{"formula": "TaWMoN3", "sg": "P-6, #174", "xc": "MACE-MPA-0 (machine-learned potential)", "cell volume V [Å³]": 64.76, "number of atoms in the cell": 6, "volume per atom [Å³]": 10.79}
{"formula": "Mg5TaO6", "sg": "C2/m, #12", "xc": "BLYP", "remark": "doubtful: a missing or small moment may come from starting with too little spin, or none", "unit cell volume [Å³]": 250.9, "number of atoms in the cell": 24}
{"formula": "NaRb2Ag3BiSb", "sg": "R3m, #160", "xc": "HSE06", "unit cell volume (hexagonal axes) [Å³]": 861.5, "number of formula units Z": 3}
{"formula": "Ba3MoO6", "sg": "C2/m, #12", "xc": "AM05", "conventional cell volume (Z = 2) [Å³]": 337.0, "volume per atom [Å³]": 16.85}
{"formula": "Mg2SnGeAs4", "sg": "I-4, #82", "xc": "PBEsol", "unit-cell volume [Å³]": 416.8, "number of formula units Z": 2, "volume per atom [Å³]": 26.05}
{"formula": "Rb3Li2GaF9", "sg": "P-3m1, #164", "xc": "r2SCAN", "unit cell volume [Å³]": 203.2, "number of atoms in the cell": 15}
{"formula": "CdAsBr", "sg": "P21/m, #11", "xc": "r2SCAN+rVV10", "volume of the conventional unit cell (6 atoms) [Å³]": 172.1, "volume per atom [Å³]": 28.68}
{"formula": "YScIn2Sn4", "sg": "I4/mmm, #139", "xc": "r2SCAN+rVV10", "cell volume V [Å³]": 388.8, "number of atoms in the cell": 16, "volume per atom [Å³]": 24.30}
{"formula": "MgFe2O4", "sg": "P4122", "xc": "r2SCAN+U", "volume of the conventional unit cell (28 atoms) [Å³]": 294.3}
{"formula": "Ta2WMoSi8", "sg": "Cmm2, #35", "xc": "PBE", "conventional cell volume [Å³]": 341.5, "number of formula units Z": 2}
{"formula": "ordered Sc0.5In0.5N", "sg": "P4/mmm, #123", "xc": "LDA", "conventional cell volume [Å³]": 46.31, "number of atoms in the cell": 4}
{"formula": "TaRh2", "sg": "Cmcm", "xc": "r2SCAN+D3(BJ)-ATM+SOC", "unit cell volume (Z = 4) [Å³]": 178.9, "volume per atom [Å³]": 14.91}
{"formula": "Cu2ZnSnSe2Te2", "sg": "C2", "xc": "r2SCAN", "volume of the conventional unit cell (Z = 2) [Å³]": 412.6}
{"formula": "ordered Ca2SiSe0.5S3.5", "sg": "Pm, #6", "xc": "PBEsol", "volume of the conventional unit cell [Å³]": 313.1, "number of atoms in the cell": 14, "volume per atom [Å³]": 22.37}
{"formula": "Cu2GaAlS4", "sg": "I-4, #82", "xc": "r2SCAN", "volume of the conventional unit cell [Å³]": 295.5, "number of formula units Z": 2}
{"formula": "SbAsTe3", "sg": "C2/m, #12", "xc": "r2SCAN+D3(BJ)", "unit cell volume (Z = 4) [Å³]": 626.4}
{"formula": "CuBr2", "sg": "C2/m, #12", "xc": "LDA", "volume of the unit cell (6 atoms) [Å³]": 137.6}
{"formula": "GeZr2TiO8", "sg": "I-4", "xc": "PBEsol", "cell volume V [Å³]": 252.4, "number of formula units Z": 2, "volume per atom [Å³]": 10.52}
{"formula": "Pb7SnS8", "sg": "Fm-3m", "xc": "BEEF-vdW", "cell volume V (64 atoms) [Å³]": 1762}
{"formula": "BaInAlO4", "sg": "I4mm, #107", "xc": "PBEsol", "unit cell volume (Z = 2) [Å³]": 181.1}
{"formula": "SrBi2O4", "sg": "R-3m, #166", "xc": "HSE06+D3(BJ)", "unit cell volume (hexagonal axes, 21 atoms) [Å³]": 391.8}
{"formula": "SnO", "sg": "Pmn21, #31", "xc": "r2SCAN+rVV10", "cell volume V [Å³]": 76.08, "number of formula units Z": 2}
{"formula": "Mo2RuNi", "sg": "Cmmm, #65", "xc": "PBEsol", "volume of the conventional unit cell (Z = 2) [Å³]": 108.8, "volume per atom [Å³]": 13.60}
{"formula": "Ti2Pd7", "sg": "C2/m, #12", "xc": "MACE-MPA-0 (machine-learned potential)", "volume of the conventional unit cell [Å³]": 290.1, "number of formula units Z": 2}
{"formula": "RbCr2F6", "sg": "P2/m, #10", "xc": "r2SCAN+U", "volume of the unit cell [Å³]": 647.1, "number of formula units Z": 5}
{"formula": "Sc2Rh4Au2B", "sg": "I4/mmm, #139", "xc": "PBEsol", "unit-cell volume [Å³]": 262.5, "number of atoms in the cell": 18, "volume per atom [Å³]": 14.58}
{"formula": "HfNbS2Te2", "sg": "P3m1, #156", "xc": "rVV10", "conventional cell volume (Z = 1) [Å³]": 153.8}
{"formula": "Pd5Ag4", "sg": "I4/mmm, #139", "xc": "PBEsol", "unit cell volume (Z = 2) [Å³]": 277.0}
{"formula": "Na2MgZrSeS3", "sg": "Pm, #6", "xc": "PET-MAD-S 1.6 (machine-learned potential)", "unit cell volume [Å³]": 166.9, "number of atoms in the cell": 8}
{"formula": "AgAl2AsSe2", "sg": "I-4m2", "xc": "vdW-DF-C09", "unit cell volume (Z = 2) [Å³]": 291.7, "volume per atom [Å³]": 24.31}
{"formula": "α-ThSi2-type LaSi2", "sg": "I41/amd, #141", "xc": "r2SCAN", "unit cell volume (12 atoms) [Å³]": 262.3, "volume per atom [Å³]": 21.86}
{"formula": "MgCd2PAs", "sg": "P3m1, #156", "xc": "MACE-MPA-0 (machine-learned potential)", "unit cell volume [Å³]": 110.8, "number of atoms in the cell": 5}